crystal & symmetry & functional & result \\
\hline
Ag8OF6 & R-3, rhombohedral & DFT (r2SCAN) & formation energy relative to the convex hull 32 meV/atom; cohesive energy Ec 3.01 eV per atom; electronic density of states at the Fermi level N(EF) 0.07 per eV per atom; bare Sommerfeld coefficient 2.6 mJ/(mol K²); mass density 7.36 g/cm3 \\
NiAuSn2Bi4 & C2/m, monoclinic & PET-MAD, harmonic, at constant volume, on a structure that the potential relaxed and DFT didn't & harmonic phonon heat capacity at 298 K calculated with a machine-learned potential 195.2 J/(mol K) \\